Simulation summary

RPBE predicts that the (100) surface of TiAl2 in Cmmm (9.8 Å film) has a mean density of states in a window of roughly ±0.2 eV centred on EF of 0.674 states/eV per atom. WC gives Ti2AlC MAX phase in P63/mmc (+3% biaxial strain in the (0001) plane, other dimensions held) a mean density of states in a window of roughly ±0.2 eV centred on EF of 0.331 states/eV per atom. PBEsol+SOC gives TiMo2 in I4/mmm a mean density of states in a window of roughly ±0.2 eV centred on EF of 0.774 states/eV per atom and a Fermi velocity averaged over the Fermi surface of 4.989 10⁵ m/s. DFT (PBE) gives CuGeP2 in I-42d a mean density of states in a window of roughly ±0.2 eV centred on EF of 0.489 states/eV per atom. DFT (PBEsol) gives AuZn2 in Fm-3m a mean density of states in a window of roughly ±0.2 eV centred on EF of 0.357 states/eV per atom, a Fermi velocity averaged over the Fermi surface of 11.44 10⁵ m/s, an elastic stiffness coefficient c11 of 94.61 GPa, an elastic stiffness coefficient c12 of 96.34 GPa and an elastic stiffness coefficient c44 of 2.37 GPa. DFT (PBEsol) gives Zr2CN in P4/mmm a mean density of states in a window of roughly ±0.2 eV centred on EF of 0.251 states/eV per atom, a Fermi velocity averaged over the Fermi surface of 8.020 10⁵ m/s, a direction-averaged Drude plasma frequency of 6.092 eV, a Drude plasma frequency for light polarized in the basal plane of 5.948 eV, a ħω_p,c of 6.369 eV and an orientation-averaged ρλ product of 11.31 10⁻¹⁶ Ω m². DFT (PBEsol) predicts that W2Nb in P-3m1 has a mean density of states in a window of roughly ±0.2 eV centred on EF of 0.442 states/eV per atom, a Fermi velocity averaged over the Fermi surface of 8.053 10⁵ m/s, a direction-averaged Drude plasma frequency of 7.794 eV, a Drude plasma frequency for light polarized in the basal plane of 7.824 eV, a ħω_p,c of 7.732 eV and an orientation-averaged ρλ product of 7.869 10⁻¹⁶ Ω m². AM05 predicts that Hf2CO in R3m (keeping the Hf2CN lattice) has a mean density of states in a window of roughly ±0.2 eV centred on EF of 0.344 states/eV per atom.